Computed values

## ZrVSn (No. 139)
r2SCAN results
energy above the ground-state hull: 53 meV per atom
cohesive energy: 4.94 eV atom⁻¹
N(E_F): 0.36 per eV per atom
unrenormalised electronic heat capacity coefficient: 2.55 mJ/(mol K²)
density: 7.14 g/cm3
SOC-corrected formation energy: -0.399 eV atom⁻¹

## TiNbC (R3m)
PBEsol results
frequency of the lowest Γ-point optical mode (negative values denote imaginary frequencies): 220.0 cm^-1
mean coefficient of linear thermal expansion at T = 300 K: 4.535 ppm/°C
Grüneisen constant γ at 300 K: 1.012
C_p(300 K): 59.31 J/(mol K)
standard entropy at 298.15 K: 59.31 J/(mol K)

## VCr2Co4Rh (No. 139)
PBEsol+DMFT results
electronic specific heat coefficient C_el/T: 35.240 mJ/(mol K²)

## CaSn5 (Immm)
r2SCAN results
energy above the ground-state hull: 98 meV per atom
cohesive energy: 3.24 eV atom⁻¹
N(E_F): 0.41 per eV per atom
unrenormalised electronic heat capacity coefficient: 5.82 mJ/(mol K²)
density: 6.24 g/cm3
SOC-corrected formation energy: -0.176 eV atom⁻¹

## Cu2TiGa (No. 225)
r2SCAN results
energy above the ground-state hull: 19 meV per atom
cohesive energy: 4.09 eV atom⁻¹
N(E_F): 0.39 per eV per atom
unrenormalised electronic heat capacity coefficient: 3.68 mJ/(mol K²)
density: 7.67 g/cm3

## TiAg (No. 141)
PBEsol+DMFT results
electronic specific heat coefficient C_el/T: 14.992 mJ/(mol K²)

## Y4CuGa (C2/c)
r2SCAN results
energy above the ground-state hull: 93 meV per atom
cohesive energy: 4.13 eV atom⁻¹
N(E_F): 0.76 per eV per atom
unrenormalised electronic heat capacity coefficient: 10.80 mJ/(mol K²)
density: 5.06 g/cm3

## Zr2RhZn2In6 (P4/mmm)
r2SCAN results
energy above the ground-state hull: 13 meV per atom
cohesive energy: 3.48 eV atom⁻¹
N(E_F): 0.31 per eV per atom
unrenormalised electronic heat capacity coefficient: 7.9 mJ/(mol K²)
density: 8.22 g/cm3

## Mg5ZrPd6 (Immm)
r2SCAN results
energy above the ground-state hull: 2 meV per atom
cohesive energy: 3.95 eV atom⁻¹
N(E_F): 0.43 per eV per atom
unrenormalised electronic heat capacity coefficient: 12.1 mJ/(mol K²)
density: 7.21 g/cm3

## TaNiGa (No. 187)
PBEsol+DMFT results
electronic specific heat coefficient C_el/T: 7.086 mJ/(mol K²)

## SrRu2GeAs (No. 107)
PBEsol+DMFT results
electronic specific heat coefficient C_el/T: 6.235 mJ/(mol K²)

## La2Pt4Zn3Al (No. 115)
r2SCAN results
energy above the ground-state hull: 30 meV per atom
cohesive energy: 4.81 eV atom⁻¹
N(E_F): 0.46 per eV per atom
unrenormalised electronic heat capacity coefficient: 10.9 mJ/(mol K²)
density: 11.06 g/cm3
SOC-corrected formation energy: -0.926 eV atom⁻¹

## ordered Ga0.5Al0.5Cl2 (No. 52)
r2SCAN+rVV10 results
C_V at 50 K: 33.0 J/(mol K)
C_V at 100 K: 49.5 J/(mol K)
C_V at 200 K: 62.7 J/(mol K)
C_V at 298 K: 68.1 J/(mol K)
C_V at 600 K: 72.9 J/(mol K)
C_V at 1000 K: 74.1 J/(mol K)

## Pb3TiO5 (No. 4)
self-consistent phonons (a learned potential corrected by r2SCAN, on DFT's structure as the potential relaxed it when warm) results
SCPH vibrational entropy S_vib at 300 K (r2SCAN-corrected potential): 268.2 J/(mol K)
vibrational free energy at 300 K from SCPH with an r2SCAN-corrected potential: -0.2 meV per atom
SCPH atomic volume at 300 K using an r2SCAN-corrected potential: 18.22 Å3/atom
SCPH anharmonicity parameter σ at T = 300 K with an interatomic potential corrected to the r2SCAN level: 0.274

## orthorhombic BaSi2 (No. 62)
r2SCAN results
vibrational contribution to the entropy at 50 K: 15.6 J/(mol K)
vibrational contribution to the entropy at 100 K: 40.8 J/(mol K)
vibrational contribution to the entropy at 200 K: 78.3 J/(mol K)
vibrational contribution to the entropy at 298 K: 104.1 J/(mol K)
vibrational contribution to the entropy at 600 K: 153.9 J/(mol K)
vibrational contribution to the entropy at 1000 K: 191.4 J/(mol K)

## La2RuCu3 (Cm)
r2SCAN results
energy above the ground-state hull: 63 meV per atom
cohesive energy: 4.44 eV atom⁻¹
N(E_F): 0.42 per eV per atom
unrenormalised electronic heat capacity coefficient: 5.88 mJ/(mol K²)
density: 7.94 g/cm3